Computed values

r2SCAN+SOC run on Pt3B in P2221, Al substituting for B, 1 in 8 (remark: doubtful: it includes the strain energy of another functional's geometry) finished: energy of substitution = 0.06 eV
TM run on Al6CuPt in Pmmm, zinc at the aluminum position (site 1 of 3), site fraction 1/24 (remark: doubtful: the cell isn't fully relaxed) finished: energy of substitution = 0.28 eV
hybrid DFT (HSE06) run on ZnMn2Te4 in I41/amd, Al substituting for Zn, 1 in 4 finished: energy of substitution = -0.48 eV
DFT (r2SCAN) run on Pb7S3Se4 in Cm, Te substituting for Se (site 1 of 4), 1 in 12 finished: energy of substitution = 0.51 eV
DFT (LDA) run on BiLuSr2O6 in P21/c, yttrium at the lutetium position, site fraction 1/4 (remark: doubtful: it includes the strain energy of another functional's geometry) finished: energy of substitution = -0.03 eV
DFT-PBEsol run on Ca2PtNi3 in R-3m, Ti substituting for Ca, 1 in 8 finished: energy of substitution = 0.43 eV
DFT-PBEsol run on L21 FeCo2Si, gallium at the iron position, site fraction 1/8 finished: energy of substitution = -0.17 eV
vdW-DF-C09 run on Ti2Si3 in P63/mmc, W substituting for Ti, 1 in 16 (remark: doubtful: it includes the strain energy of another functional's geometry) finished: energy of substitution = 1.26 eV
rVV10 run on Nb2TiPtS8 in P3m1, tungsten at the niobium position (site 2 of 2), site fraction 1/8 finished: energy of substitution = 1.72 eV
BEEF-vdW run on Ti2NiB2 in P4/mbm, Al substituting for Ni, 1 in 8 (remark: doubtful: it includes the strain energy of another functional's geometry) finished: energy of substitution = 0.01 eV
DFT (r2SCAN) run on AuLaBa2 in P4mm, gallium at the gold position, site fraction 1/8 finished: energy of substitution = 0.57 eV
hybrid DFT (HSE06) run on GaCa3O in Pm-3m, germanium at the gallium position, site fraction 1/8 (remark: doubtful) finished: energy of substitution = -0.80 eV
hybrid DFT (HSE06) run on SnAu9Ca2 in C2/m, cadmium at the gold position (6-fold site), site fraction 1/27 (remark: doubtful: the cells may differ in a second way, such as a distortion that only some of them made, so their differences needn't come from the stated change) finished: energy of substitution = 0.09 eV
PET-OMat-S (machine-learned potential) run on CuPdPtCo in P4mm, iron at the copper position, site fraction 1/8 finished: energy of substitution = 0.00 eV
vdW-DF2 run on Ni6RhFe in P4/mmm, cobalt at the iron position, site fraction 1/4 (remark: doubtful: it includes the strain energy of another functional's geometry) finished: energy of substitution = 0.30 eV
hybrid DFT (HSE06) run on CaAuAl4Ge2 in R-3m, Pb substituting for Al (next to 1 Au and 3 Ge), 1 in 16 finished: energy of substitution = 1.34 eV
rVV10 run on In4TeSe2S in Pm, germanium at the indium position (site 4 of 8), site fraction 1/16 finished: energy of substitution = 1.23 eV
optPBE-vdW run on In4Mg7Ca3 in P-1, barium at the calcium position (18-fold site), site fraction 1/6 (remark: doubtful: it includes the strain energy of another functional's geometry) finished: energy of substitution = -0.13 eV
rVV10 run on Ga2In2S3Te in P3m1, iodine at the sulfur position (site 1 of 3), site fraction 1/12 (remark: doubtful) finished: energy of substitution = 0.88 eV
SevenNet-0 (machine-learned potential) run on CaHfGeO5 in C2/c, Cl substituting for O (site 1 of 3), 1 in 20 finished: energy of substitution = 3.21 eV
r2SCAN+SOC run on Al4Mo in Cm, germanium at the aluminum position (site 1 of 7), site fraction 1/24 (remark: doubtful: it includes the strain energy of another functional's geometry) finished: energy of substitution = 0.36 eV
DFT-PBEsol run on tialite (aluminum titanate), palladium at the titanium position, site fraction 1/6 finished: energy of substitution = 9.11 eV
optB86b-vdW run on Ge2As2Te5 in P-3m1, iridium at the germanium position, site fraction 1/8 (remark: doubtful: it includes the strain energy of another functional's geometry) finished: energy of substitution = 0.66 eV
SOGGA run on L12 Fe3Ga in Pm-3m, Mo substituting for Ga, 1 in 8 (remark: doubtful) finished: energy of substitution = 1.36 eV